Y$_{3}$Pd$_{3}$Cu [Imm2]; r2SCAN meta-GGA; maximum ρλ over the transport axes: 24.2 ×10⁻¹⁶ Ω m²
CsSrRuCl$_{6}$ [P312]; r2SCAN+rVV10 shifted to the HSE06 gap; refractive index perpendicular to the c axis at 589 nm: 1.75; index of refraction for c-polarized light (589 nm): 1.72
amorphous As44Se56; r2SCAN+rVV10 (remark: a learned potential made the glass); mass density ρ$_{m}$: 4.42 g/cm³
Cs$_{2}$CaCdBi$_{2}$ [P-4m2]; r2SCAN meta-GGA; lowest zone-centre optic mode frequency (negative when imaginary): 43.20 cm⁻¹; average lattice thermal conductivity at 300 K: 1.040 W m-1 K-1; κ$_{lat}$ ⊥ c at 300 K: 1.292 W m-1 K-1; lattice thermal conductivity parallel to c (300 K): 0.538 W m-1 K-1; isotopically pure lattice thermal conductivity κ$_{pure}$ at 300 K, averaged over x, y and z: 1.046 W m-1 K-1
B2 ScAl(111) surface [Pm-3m], terminated by a half-occupied layer of Al, with Sc beneath; r2SCAN meta-GGA; surface energy per unit area: 1.57 J/m²
La$_{5}$HgTe$_{4}$ [I4/m]; r2SCAN+rVV10; n(La 5d) per atom summed over filled states: 2.3; occupied La 5d band center relative to the Fermi level: -2.46 eV; n(La 4f) per atom summed over filled states: 0.2; occupied La 4f band center relative to the Fermi level: -2.13 eV; n(Hg 5d) per atom summed over filled states: 9.8; occupied Hg 5d band center relative to the Fermi level: -7.50 eV
WCdCa<sub>2</sub>O<sub>6</sub> [R3]; r2SCAN meta-GGA (remark: doubtful); harmonic average of the effective mass of holes over crystal directions: 2.133 m_0
wurtz-stannite Ag$_{2}$CdGeS$_{4}$; r2SCAN meta-GGA (remark: without LO-TO splitting); highest optical phonon frequency at Γ: 385 cm⁻¹
V$_{2}$Ru$_{3}$As$_{2}$ [R3m]; r2SCAN meta-GGA; computed band gap in the semiconducting spin channel: 0.53 eV
RhTe$_{6}$Cl$_{3}$ [R-3c]; r2SCAN+rVV10 shifted to the HSE06 gap; refractive index perpendicular to the c axis at 589 nm: 4.06; index of refraction for c-polarized light (589 nm): 4.43
Ca$_{2}$ZnSi$_{3}$ [Imm2]; r2SCAN meta-GGA; interband imaginary permittivity ε″ at 3 eV: 12; interband imaginary permittivity ε″ at 5 eV: 7.8
PdCrO$_{4}$ [Cmmm]; HSE06 hybrid DFT; computed minimum vertical gap between the valence and conduction bands: 1.75 eV